Calculated properties

the study of a defect in HSE06 (with r²SCAN's lattice and size correction) gives interstitial Ni in SrNb2O6 [P21/c] a donor level below the CBM (HSE06) of 0.26 eV and a HSE06 trap depth of the deepest defect level, relative to the nearest band edge of 1.25 eV.
r²SCAN+U+rVV10 gives Rb2CrBr6 [Fm-3m] a bare plasma frequency ω_pl of 1.70 eV, a root-mean-square Fermi velocity of 2.13 ×10⁵ m/s and an electrical resistivity times electron MFP of 36.9 ×10⁻¹⁶ Ω m².
DFT (r2SCAN) gives La3Zn3Si [Imm2] a bulk modulus of 54 GPa.
DFT (r2SCAN) gives BaInSn [P-6m2] a mean atoms-in-molecules (AIM) charge on Ba of 1.24 e, a mean atoms-in-molecules (AIM) charge on In of -0.43 e and a mean atoms-in-molecules (AIM) charge on Sn of -0.81 e.
HSEsol predicts that BiCu3O2(SeO3)2Cl [Pmmn] has a Cu spin magnetic moment m_s of 0.74 μ_B.
DFT (r2SCAN) predicts that K3RbIn2Sb2 [Pm] has an elastic-constant Debye temperature T_D of 154.5 K.
DFT (r2SCAN) gives Sc3Au5 [P-62m] a resistivity–mean free path product along the worst axis of 19.8 ×10⁻¹⁶ Ω m².
r²SCAN+rVV10 gives PbBiSbTe4 [P21/m] a mean bond length between the Pb site and its 6 nearest neighbours of 3.222 Å.
the RPA on formation and cohesion (on r²SCAN's orbitals) predicts that Sc3SbSe2 [R-3m] has a ΔE_f^RPA of -1.51 eV/atom and an E_coh (RPA) of 4.72 eV/atom.
HSE06 + spin-orbit coupling gives electrons in stannite Cu2MgSnSe4 a S at carrier concentration 1e+18 cm⁻³ and T = 900 K of -394 uV/K, a S at carrier concentration 1e+19 cm⁻³ and T = 900 K of -216 uV/K and a S at carrier concentration 1e+20 cm⁻³ and T = 900 K of -107 uV/K.
hybrid DFT (HSE06) predicts that CoAu2AgIn2 [R3m] (remark: doubtful: it includes the strain energy of another functional's geometry) has an E_f of 0.0 eV/atom.
r²SCAN+U+rVV10 predicts that TlBaMnBr5 [C2/c] has a formation energy relative to the convex hull of 131 meV per atom, a crystal density of 4.30 g/cm³ and a SOC-corrected formation energy of -1.527 eV/atom.
DFT (r2SCAN) predicts that Sr2PdGe2 [C2/m] has an interband contribution to ε_2 at 0.5 eV of 44, an interband contribution to ε_2 at 0.75 eV of 15, an interband contribution to ε_2 at 1 eV of 13, an interband contribution to ε_2 at 1.25 eV of 14, an interband contribution to ε_2 at 1.5 eV of 12 and an interband contribution to ε_2 at 2 eV of 11.
SevenNet-0 (machine-learned potential) gives CsLaSeTe [R3m] an arithmetic mean of the Voigt and Reuss shear moduli of 13.06 GPa, a Young's modulus E in the Hill approximation of 33.55 GPa, a second-order elastic constant C11 of 44.36 GPa, a second-order elastic constant C12 of 17.74 GPa, a second-order elastic constant C13 of 16.52 GPa and a second-order elastic constant C33 of 43.11 GPa.
DFT (r2SCAN) predicts that SmTcGe [P4/nmm] has a crystal density of 8.71 g/cm³ and a N(E_F) of 0.815 per eV per atom.
r²SCAN with HSE06 band edges gives Ga vacancy in ScGa3N4 [Cm] (site 2a at 0.5 0 0.49) (remark: further charges may be stable) a PL band width W(300 K) for hole capture by the -2 state of 0.36 eV.